First-principles data

Formula & Space group & System & Method & Remark & Result \\
\hline
tetragonal Cu2CdSiTe4(110)/NaCl-type HoN(100) heterojunction & - & - & r2SCAN+rVV10 with HSE06 band edges & 4f levels left out & valence band offset E_v(film) − E_v(substrate) -0.07 eV; conduction band offset E_c(film) − E_c(substrate) 0.24 eV \\
triclinic C18H26N2O20Yb2 & P-1, No. 2 & - & r2SCAN+rVV10 & - & modulus of elasticity in shear 8.3 GPa; Young's modulus 21.6 GPa; Poisson's coefficient ν 0.30; density 2.39 g/cm3; incompressibility K 12.1 GPa; A_U 6.6 \\
monoclinic BaInF6 & P2/c, No. 13 & - & r²SCAN & - & ΔE_hull 91 meV/atom; energy of cohesion 4.15 eV per atom; density 4.95 g/cm3 \\
SrNdAuTe3 & Cmcm & - & r2SCAN+rVV10 shifted to the HSE06 gap & - & static refractive index n(0) 3.04; high-frequency dielectric constant ε_∞ 9.22; n(589 nm) 3.56; optical birefringence (λ → ∞) 0.015; birefringence at 589 nm 0.077; direct optical absorption onset E_onset at 1 μm⁻¹ 1.51 eV \\
Sc2HfCo2 & C2/c & - & r²SCAN & - & electronic density of states at the Fermi level N(E_F) 0.74 per eV per atom \\
orthorhombic RbPu2Br7 & Cmmm, No. 65 & - & r2SCAN+rVV10 shifted to the HSE06 gap & - & static refractive index n(0) 1.79; high-frequency dielectric constant ε_∞ 3.21; n(589 nm) 1.83; optical birefringence (λ → ∞) 0.051; birefringence at 589 nm 0.070; Abbe's number 23 \\
β-Al2TiO5 & Cmcm & (010) surface, ending in 2 O over 2 Al & r²SCAN & - & γ_surf 1.31 J m⁻² \\
cubic CaYCu2 & Fm-3m, No. 225 & - & r²SCAN & - & CIE L* 71; CIELAB a* -4; CIELAB yellow-blue coordinate b* 10; C*_ab 11 \\
tetragonal BeZnS2 & P-4m2, No. 115 & - & GGA-PBEsol & - & C13 67.51 GPa; C33 133.6 GPa; C44 60.65 GPa; VRH Poisson's ratio 0.275; longitudinal acoustic velocity (polycrystalline average) 6.580 km s⁻¹; polycrystalline transverse sound velocity 3.667 km s⁻¹ \\
trigonal PbSnZn2Te4 & P3m1, No. 156 & - & r²SCAN & - & harmonic mean of the directional hole effective masses 0.406 m_e; optical transition energy (median) 3.712 eV \\
Fm-3m ScS(100) on Fm-3m NaF(100) & - & - & r2SCAN+rVV10 & this method failed a lab check: work of separation & work per unit area to separate the interface into two free surfaces 0.275 J m⁻² \\
monoclinic Ca2YWO6 & C2/m, No. 12 & - & r2SCAN+U & - & magnitude of m_s(W) with SOC 0.42 μ_B \\
hexagonal HfZr6Bi2 & P-62m, No. 189 & - & r²SCAN & - & imaginary part of the interband dielectric function at 0.5 eV 67; imaginary part of the interband dielectric function at 0.75 eV 55; imaginary part of the interband dielectric function at 1 eV 40; imaginary part of the interband dielectric function at 1.25 eV 33; imaginary part of the interband dielectric function at 1.5 eV 31; imaginary part of the interband dielectric function at 2 eV 22 \\
orthorhombic ScRu5Ga6 & Immm, No. 71 & - & r²SCAN & - & absorption cross section per unit volume of a small sphere in water from 400 to 700 nm 15 μm²/μm³; absorption cross section per unit volume of a small sphere in water from 700 to 1350 nm 5.1 μm²/μm³ \\
CaPbTe2 & P4/mmm & - & GGA-PBEsol & - & formation energy -1.01 eV per atom \\
orthorhombic Ba2GaSbS5 & Pnma, No. 62 & - & r2SCAN+rVV10 & - & Ba 5p orbital occupancy per atom 6.0; occupied Ba 5p band center relative to the valence band maximum -11.99 eV; Ga 4s orbital occupancy per atom 1.0; occupied Ga 4s band center relative to the valence band maximum -7.72 eV; Ga 4p orbital occupancy per atom 1.9; Sb 5s orbital occupancy per atom 1.8 \\
rhombohedral In4P3Sb & R3m, No. 160 & - & AM05 & doubtful: it includes the strain energy of another functional's geometry & formation energy -0.14 eV per atom \\
CsMgAlH6 & Imma & - & HSE & - & theoretical smallest direct gap 4.73 eV; theoretical band gap with SOC 4.62 eV \\
tetragonal Sr2AgGa & P4/mmm, No. 123 & - & r²SCAN & - & worst-axis ρ_0λ 16.0 ×10⁻¹⁶ Ω m² \\
P21/c NdPO4(001) on Pmn21 Ag3PS4(100) & - & - & r2SCAN+rVV10 with HSE06 band edges & 4f levels left out & valence band offset E_v(film) − E_v(substrate) -2.26 eV; conduction band offset E_c(film) − E_c(substrate) 2.96 eV \\
tetragonal Zr2RhNiCu2Al2 & P-4m2, No. 115 & - & HSE & - & formation energy -0.63 eV per atom \\
monoclinic WCuRu3 & Cm, No. 8 & - & PET-OMat-S (machine-learned potential) & - & lowest optical phonon frequency at Γ (imaginary shown as negative) 125.4 1/cm \\
monoclinic C7H12AgNO3S & C2, No. 5 & - & r2SCAN with spin–orbit coupling & - & SOC-induced valence-band spin splitting 0.00 meV; valence-band spin-splitting coefficient α 0.10 eV Å; magnitude of the conduction-band spin splitting 0.00 meV \\
trigonal Te(10-10)/rhombohedral Bi2GeTe4(0001) interface & - & - & r2SCAN+rVV10 & - & work per unit area to separate the interface into two free surfaces 0.24 J m⁻²; shortest interatomic distance across the interface 3.44 Å \\
trigonal BaMg2Sb2 & P-3m1, No. 164 & V_{Sb} defect & r2SCAN+rVV10 with HSE06 band edges & further charges may be stable & E(2+/1+) - E_VBM 0.18 eV; E_CBM - E(2+/1+) 1.18 eV; E(1+/0) - E_VBM 1.34 eV; E_CBM - E(1+/0) 0.02 eV \\
monoclinic AgO & P21/c, No. 14 & conduction-band electrons & r2SCAN with spin–orbit coupling & The undoped crystal's own electrons and holes change the coefficient by 10 μV/K or more up to 10¹⁹ per cm³ at 300 K, up to 10²⁰ at 600 K and up to 10²¹ at 900 K, and the second set's often at heavier doping and lower temperature too. Those values hang on the gap, and on giving electrons and holes the same relaxation time. r2SCAN usually makes a gap too narrow. HSE06 gives these bands a gap of 0.84 eV & highest power factor normalised by the relaxation time at 300 K 23 ×10¹⁰ W/(m K² s); highest power factor normalised by the relaxation time at 600 K 52 ×10¹⁰ W/(m K² s); highest power factor normalised by the relaxation time at 900 K 68 ×10¹⁰ W/(m K² s) \\
hexagonal K2NaBi & P63/mmc, No. 194 & biaxially strained by -1% in the (0001) plane & r²SCAN & - & lowest optical phonon frequency at Γ (imaginary shown as negative) 32.59 1/cm \\
Zn11Fe4PtI32 & P1 & - & r2SCAN+rVV10 & - & formation energy -0.51 eV per atom \\
rhombohedral HfTiGe2 & R-3m, No. 166 & - & GGA-PBEsol & - & lowest optical phonon frequency at Γ (imaginary shown as negative) 156.9 1/cm; basal-plane ρ_e-ph at 300 K 47.12 μΩ cm; phonon-limited electrical resistivity ρ_c at 300 K 35.76 μΩ cm; electron-phonon mass enhancement parameter λ 0.247; electronic mean free path at T = 300 K 9.016 nm \\
Ti3Cu3O & Fd-3m & (111) surface, ending in 3 Ti over CuO3 & r²SCAN & - & electron work function 3.47 eV \\
SrCu5As3 & Cmcm & - & r²SCAN & - & electric field gradient V_zz at Sr 0.97 ×10²¹ V/m²; electric field gradient asymmetry η at the strontium nucleus 0.07; Sr NQCC (absolute value) 7.16 MHz; Sr NQR frequency ν_NQR (highest line) 1.19 MHz \\
rhombohedral MgIrF6 & R-3, No. 148 & - & r²SCAN & - & J_s 0.12 T \\